Computed values

Hf<sub>19</sub>C<sub>12</sub>Te<sub>5</sub> (P-62m)
functional: r²SCAN
volume of the unit cell (36 atoms): 571.3 Å³

A15 Nb3Pb (Pm-3n)
functional: HSE06+D3
unit-cell volume: 143.8 Å³
number of atoms in the cell: 8

fluorite-type In<sub>2</sub>Pt
functional: PBE
cell volume V: 270.3 Å³
number of formula units Z: 4
volume per atom: 22.52 Å³

SnHg2Se2Te (Immm)
functional: PBE
conventional cell volume: 326.8 Å³
number of atoms in the cell: 12

In3GaAs2Sb2 (Amm2)
functional: N12
unit-cell volume: 478.4 Å³
number of formula units Z: 2

Ga2Al3As5 (Cm)
functional: SevenNet-l3i5 (machine-learned potential)
cell volume V (20 atoms): 474.9 Å³

InScAlN<sub>3</sub> (Imm2)
functional: PET-MAD-S 1.6+D3(BJ) (machine-learned potential)
unit cell volume (Z = 2): 127.5 Å³
volume per atom: 10.62 Å³

Ga<sub>2</sub>Mn<sub>5</sub>Ge (I-4m2)
functional: PBEsol
remark: not the ground state
cell volume V: 195.0 Å³
number of atoms in the cell: 16

TiTaH (P4/nmm)
functional: r²SCAN
conventional cell volume: 74.40 Å³
number of atoms in the cell: 6

beta-gallium(II) selenide
functional: vdW-DF-cx
conventional cell volume (8 atoms): 198.9 Å³

Ba2LaPO6 (Fm-3m)
functional: MACE-MPA-0 (machine-learned potential)
cell volume: 571.2 Å³
number of formula units Z: 4

AgNiF3 (Cmmm)
functional: r²SCAN+U
cell volume V (Z = 4): 242.4 Å³
volume per atom: 12.12 Å³